First-principles data

V3ZnO7 in Pnma was studied in r²SCAN+U, where its energy above the ground-state hull equals 40 meV atom⁻¹ and its ρ equals 4.09 g/cm3.

Within r2SCAN meta-GGA, KNa7Pb2O7 in P21/c is found to have an energy above the ground-state hull of 2 meV atom⁻¹, a cohesion energy of 3.43 eV per atom, a ρ of 4.38 g/cm3 and a formation energy with SOC of -1.411 eV per atom.

Ag2VCl6 in P21/c was studied in r²SCAN+U+rVV10, where its energy above the ground-state hull equals 22 meV atom⁻¹ and its ρ equals 4.13 g/cm3.

K2Na2Sn3S8 in C2/c was studied in r²SCAN+rVV10, where its energy above the ground-state hull equals 10 meV atom⁻¹, its cohesion energy equals 3.58 eV per atom, its ρ equals 3.20 g/cm3 and its formation energy with SOC equals -0.968 eV per atom. When K2Na2Sn3S8 (monoclinic) is measured, the density is 3.188 g/cm³ (calculated from X-ray cell).

CaFr2At4 in I4/mmm was studied in r²SCAN+rVV10, where its energy above the ground-state hull equals 33 meV atom⁻¹, its ρ equals 5.75 g/cm3 and its formation energy with SOC equals -1.423 eV per atom.

MgH10As4O16 in P-1 was studied in r²SCAN+rVV10, where its energy above the ground-state hull equals 10 meV atom⁻¹, its cohesion energy equals 4.01 eV per atom and its ρ equals 3.10 g/cm3.

Within r²SCAN+U, manganese sulfite in P21/c is found to have an energy above the ground-state hull of 93 meV atom⁻¹ and a ρ of 3.31 g/cm3. When MnSO3 (phase not stated) is measured, the density is 4 g/cm³ (298 K).

Within r2SCAN meta-GGA, yavapaiite-type BaSnP2O8 is found to have an energy above the ground-state hull of 0.0 meV atom⁻¹, a cohesion energy of 5.49 eV per atom, a ρ of 4.34 g/cm3 and a formation energy with SOC of -2.591 eV per atom. In experiments on BaSnP2O8 (C2/m), the density is 4.369 g/cm³ (single crystal, 298 K, X-ray density, single-crystal X-ray diffraction).

In4CdP4S in R3m was studied in r²SCAN+rVV10, where its energy above the ground-state hull equals 8 meV atom⁻¹, its cohesion energy equals 3.35 eV per atom and its ρ equals 4.75 g/cm3.

C18H14N8 in P21/c was studied in r²SCAN+rVV10, where its energy above the ground-state hull equals 234 meV atom⁻¹, its cohesion energy equals 5.19 eV per atom and its ρ equals 1.47 g/cm3.

C13H10ClNO2 in P1 was studied in r²SCAN+rVV10, where its energy above the ground-state hull equals 260 meV atom⁻¹, its cohesion energy equals 5.17 eV per atom and its ρ equals 1.59 g/cm3.

GdBaSi4N7 in P63mc was studied in r2SCAN meta-GGA, where its energy above the ground-state hull equals 10 meV atom⁻¹, its cohesion energy equals 5.91 eV per atom and its ρ equals 5.27 g/cm3.

InMnLiI4 in P21/m was studied in r²SCAN+U+rVV10, where its energy above the ground-state hull equals 69 meV atom⁻¹, its ρ equals 4.46 g/cm3 and its formation energy with SOC equals -0.816 eV per atom.

C4H11AuBIN2 in P-1 was studied in r²SCAN+rVV10, where its energy above the ground-state hull equals 248 meV atom⁻¹, its cohesion energy equals 4.04 eV per atom, its ρ equals 3.08 g/cm3 and its formation energy with SOC equals -0.153 eV per atom.

PtAc2SrO6 in P21/c was studied in r2SCAN meta-GGA, where its energy above the ground-state hull equals 4 meV atom⁻¹, its cohesion energy equals 5.83 eV per atom, its ρ equals 9.02 g/cm3 and its formation energy with SOC equals -2.685 eV per atom.

Within r2SCAN meta-GGA, CdLa2O4 in C2/m is found to have an energy above the ground-state hull of 41 meV atom⁻¹, a cohesion energy of 5.85 eV per atom and a ρ of 6.13 g/cm3.

Ba8Cu2Ag in C2/m was studied in r2SCAN meta-GGA, where its energy above the ground-state hull equals 90 meV atom⁻¹, its cohesion energy equals 2.42 eV per atom and its ρ equals 3.87 g/cm3.

bismuth pyrotitanate in C2/m was studied in r2SCAN meta-GGA, where its energy above the ground-state hull equals 47 meV atom⁻¹, its cohesion energy equals 5.46 eV per atom, its ρ equals 6.47 g/cm3 and its formation energy with SOC equals -2.295 eV per atom.

NpRbCl5 in C2/c was studied in r²SCAN+rVV10, where its energy above the ground-state hull equals 45 meV atom⁻¹, its cohesion energy equals 4.00 eV per atom, its ρ equals 3.87 g/cm3 and its formation energy with SOC equals -2.234 eV per atom.

Within r²SCAN+rVV10, C4H8O2 in P-1 is found to have an energy above the ground-state hull of 131 meV atom⁻¹, a cohesion energy of 4.36 eV per atom and a ρ of 1.27 g/cm3.

WTiNiO6 in P-31c was studied in r²SCAN+U, where its energy above the ground-state hull equals 91 meV atom⁻¹ and its ρ equals 6.63 g/cm3.

Within r²SCAN+rVV10, C18H26Mo4N6O14 in P-1 is found to have an energy above the ground-state hull of 167 meV atom⁻¹, a cohesion energy of 4.92 eV per atom and a ρ of 2.49 g/cm3.

Within r²SCAN+U, Ti3O5F in P-1 is found to have an energy above the ground-state hull of 20 meV atom⁻¹ and a ρ of 4.12 g/cm3.

IrAlCl6 in C2 was studied in r²SCAN+rVV10, where its energy above the ground-state hull equals 0.0 meV atom⁻¹, its cohesion energy equals 3.72 eV per atom, its ρ equals 4.07 g/cm3 and its formation energy with SOC equals -1.325 eV per atom.